{"compound": "film of cubic ScAl3 (100) on orthorhombic CaSnO3 (010)", "method": "r2SCAN+rVV10", "shortest interatomic distance across the interface [Å]": 1.81, "interfacial dipole shift [eV]": 0.298}
{"compound": "Rb2C6O4Br2·2H2O", "space_group": "P21/c", "system": "hole carriers", "method": "r2SCAN with spin–orbit coupling", "remark": "The undoped crystal's own electrons and holes change the coefficient by 10 μV/K or more up to 10¹⁸ per cm³ at 900 K, and the second set's often at heavier doping and lower temperature too. Those values hang on the gap, and on giving electrons and holes the same relaxation time. r2SCAN usually makes a gap too narrow. HSE06 gives these bands a gap of 2.29 eV", "Seebeck coefficient (1e+18 cm⁻³ doping, 600 K) [μV/K]": 766, "Seebeck coefficient (1e+19 cm⁻³ doping, 600 K) [μV/K]": 568, "Seebeck coefficient (1e+20 cm⁻³ doping, 600 K) [μV/K]": 369, "Seebeck coefficient (1e+21 cm⁻³ doping, 600 K) [μV/K]": 162}